r2SCAN with spin–orbit coupling gives n-type carriers in SnZrS3 in Pnma (remark: The undoped crystal's own electrons and holes change the coefficient by 10 μV/K or more up to 10¹⁸ per cm³ at 900 K, and the second set's often at heavier doping and lower temperature too. Those values hang on the gap, and on giving electrons and holes the same relaxation time. r2SCAN usually makes a gap too narrow. HSE06 gives these bands a gap of 1.52 eV) a Seebeck coefficient (1e+18 cm⁻³ doping, 900 K) of -654 uV/K, a Seebeck coefficient (1e+19 cm⁻³ doping, 900 K) of -507 uV/K, a Seebeck coefficient (1e+20 cm⁻³ doping, 900 K) of -310 uV/K and a Seebeck coefficient (1e+21 cm⁻³ doping, 900 K) of -127 uV/K.
HSE06 gives hole-type charge carriers in tetragonal neodymium vanadate a Seebeck coefficient (1e+18 cm⁻³ doping, 900 K) of 886 uV/K, a Seebeck coefficient (1e+19 cm⁻³ doping, 900 K) of 688 uV/K, a Seebeck coefficient (1e+20 cm⁻³ doping, 900 K) of 489 uV/K and a Seebeck coefficient (1e+21 cm⁻³ doping, 900 K) of 291 uV/K.
r2SCAN with spin–orbit coupling predicts that hole-type charge carriers in BiBa3NaO6 in R-3c has a Seebeck coefficient (1e+18 cm⁻³ doping, 900 K) of 831 uV/K, a Seebeck coefficient (1e+19 cm⁻³ doping, 900 K) of 632 uV/K, a Seebeck coefficient (1e+20 cm⁻³ doping, 900 K) of 434 uV/K and a Seebeck coefficient (1e+21 cm⁻³ doping, 900 K) of 239 uV/K.
r2SCAN with spin–orbit coupling predicts that n-type carriers in ZB indium phosphide has a Seebeck coefficient (1e+18 cm⁻³ doping, 900 K) of -331 uV/K and a Seebeck coefficient (1e+19 cm⁻³ doping, 900 K) of -158 uV/K.
HSE06 with spin–orbit coupling gives n-type carriers in Zn4KP3 in R-3m a Seebeck coefficient (1e+18 cm⁻³ doping, 900 K) of -675 uV/K, a Seebeck coefficient (1e+19 cm⁻³ doping, 900 K) of -487 uV/K, a Seebeck coefficient (1e+20 cm⁻³ doping, 900 K) of -289 uV/K and a Seebeck coefficient (1e+21 cm⁻³ doping, 900 K) of -96 uV/K.
HSE06 with spin–orbit coupling predicts that hole-type charge carriers in PtBaF in R-3m has a Seebeck coefficient (1e+18 cm⁻³ doping, 900 K) of 40 uV/K, a Seebeck coefficient (1e+19 cm⁻³ doping, 900 K) of 515 uV/K, a Seebeck coefficient (1e+20 cm⁻³ doping, 900 K) of 384 uV/K and a Seebeck coefficient (1e+21 cm⁻³ doping, 900 K) of 183 uV/K.
HSE06 with spin–orbit coupling gives hole-type charge carriers in majindeite (Mo3Mg2O8) (remark: The holes are so heavy that they may hop rather than move in bands, which the calculation assumes) a Seebeck coefficient (1e+18 cm⁻³ doping, 900 K) of 874 uV/K, a Seebeck coefficient (1e+19 cm⁻³ doping, 900 K) of 676 uV/K, a Seebeck coefficient (1e+20 cm⁻³ doping, 900 K) of 477 uV/K and a Seebeck coefficient (1e+21 cm⁻³ doping, 900 K) of 276 uV/K.
HSE06 with spin–orbit coupling gives electrons in cubic CsSnCl3 in Pm-3m a Seebeck coefficient (1e+18 cm⁻³ doping, 900 K) of -470 uV/K, a Seebeck coefficient (1e+19 cm⁻³ doping, 900 K) of -291 uV/K and a Seebeck coefficient (1e+20 cm⁻³ doping, 900 K) of -152 uV/K.